Compound & Space group & Case & Theory & Lattice strain Δd/d$_0$ of the (0001) planes [%] \\
\hline
Y$_2$Zr$_2$Rh$_3$ & R$\bar{3}$m & +1% biaxial strain in the (0001) plane & r2SCAN & -1.476 \\